Computed values

Calculations on TiW2 (Fmmm, orthorhombic) with rev-vdW-DF2 yield a unit cell volume of 191.2 Å³ and a number of atoms in the cell of 12.

With r²SCAN, we obtain for Hf2Ti3Ge4 (Pnma, orthorhombic) a cell volume V of 603.7 Å³ and a number of formula units Z of 4.

With r²SCAN, we obtain for Be (P63/mmc) a unit cell volume (2 atoms) of 15.80 Å³.

With PET-OMat-S+D3(BJ) (machine-learned potential), we obtain for LuVS4 (I41/amd, tetragonal) a conventional cell volume of 540.4 Å³ and a number of formula units Z of 4.

Calculations on Zn4O2NF (Pc, monoclinic) with r²SCAN yield a volume of the unit cell of 199.0 Å³, a number of atoms in the cell of 16 and a volume per atom of 12.44 Å³.

With r²SCAN, we obtain for Ca5Rh2Ag2 (Cmce) a unit cell volume (36 atoms) of 916.2 Å³.

With r2SCAN+U, we obtain for Sr7Mn7O20 (P2/m) a unit cell volume of 390.3 Å³, a number of formula units Z of 1 and a volume per atom of 11.48 Å³.

With PBEsol, we obtain for SrBe2N2 (I4/mcm, tetragonal) a cell volume (Z = 4) of 233.9 Å³.

Calculations on trigonal Se (P3221, trigonal) with PBE+D3(BJ) yield a unit cell volume (3 atoms) of 73.16 Å³.

Calculations on CaCu5O6 (P3m1) with PBE yield a unit cell volume (Z = 1) of 151.8 Å³.

With MACE-MPA-0 (machine-learned potential), we obtain for Li2Fe2PAs (P4mm, tetragonal) a unit cell volume of 83.49 Å³, a number of formula units Z of 1 and a volume per atom of 13.92 Å³.

With r2SCAN+rVV10, we obtain for PbS (R3m, rhombohedral) a volume of the unit cell (hexagonal axes, 18 atoms) of 558.1 Å³.

Calculations on Ge3Si3N8 (R-3m, rhombohedral) with PBEsol yield a volume of the conventional unit cell (hexagonal axes) of 381.3 Å³ and a number of formula units Z of 3.

With r²SCAN, we obtain for In2AlGaP3As (Cm, monoclinic) a conventional cell volume of 376.7 Å³ and a number of formula units Z of 2.

With PBEsol, we obtain for HgZnS2 (P3m1, trigonal) a cell volume V of 88.82 Å³ and a number of formula units Z of 1.

Calculations on tongbaite (Cr3C2) with r²SCAN yield a unit cell volume of 178.2 Å³, a number of formula units Z of 4 and a volume per atom of 8.910 Å³.

Calculations on Y2RhIr3Ga4 (P-4m2, tetragonal) with r²SCAN yield a volume of the conventional unit cell of 179.0 Å³ and a number of atoms in the cell of 10.

Calculations on BaCd4Al12S21 (Fmm2, orthorhombic) with r2SCAN+rVV10 yield a volume of the conventional unit cell of 3405 Å³ and a number of atoms in the cell of 152.

With LDA, we obtain for AlBP2 (P-6m2, hexagonal) a cell volume of 77.98 Å³ and a number of formula units Z of 1.

With r²SCAN, we obtain for Hf2Ga3C4 (P63/mmc) a conventional cell volume (Z = 2) of 219.6 Å³ and a volume per atom of 12.20 Å³.

Calculations on InNbO4 (C2/m, monoclinic) with PET-OMAD-S (machine-learned potential) yield a conventional cell volume (Z = 4) of 342.8 Å³ and a volume per atom of 14.28 Å³.

Calculations on C12H8AgN5Se3 (C2) with r2SCAN+D3(BJ) yield a cell volume (Z = 2) of 743.6 Å³.

With r²SCAN, we obtain for TiVSn (I4/mmm, tetragonal) a unit cell volume of 217.4 Å³ and a number of formula units Z of 4.

Calculations on CsRbCoBr4 (P21/m, monoclinic) with r2SCAN+U+rVV10 yield a volume of the conventional unit cell (14 atoms) of 492.7 Å³.

Calculations on Cs2CuAuBr6 (I4/mmm, tetragonal) with HSEsol yield a cell volume V (20 atoms) of 630.0 Å³.

Calculations on Ag12Te5S2 (P6/mmm) with PBE yield a unit cell volume of 440.2 Å³ and a number of formula units Z of 1.

With r²SCAN, we obtain for V2Mn3Ga3 (Immm, orthorhombic) a unit cell volume of 225.4 Å³ and a number of formula units Z of 2.

Calculations on double perovskite Ba2YBiO6 (Fm-3m, cubic) with r²SCAN yield a unit cell volume of 636.8 Å³, a number of atoms in the cell of 40 and a volume per atom of 15.92 Å³.

With r²SCAN, we obtain for Pr2Tb2ScSi4 (P21/c, monoclinic) a cell volume V (18 atoms) of 427.5 Å³.

Calculations on YRh2GeAs (I4mm, tetragonal) with r²SCAN yield a unit-cell volume (10 atoms) of 173.5 Å³ and a volume per atom of 17.35 Å³.

With r²SCAN, we obtain for La2Ir3AuAs4 (P-4m2, tetragonal) a cell volume (10 atoms) of 193.8 Å³.

Calculations on CaBiF6 (P-3, trigonal) with SevenNet-l3i5 (machine-learned potential) (remark: doubtful) yield a cell volume (24 atoms) of 551.8 Å³ and a volume per atom of 22.99 Å³.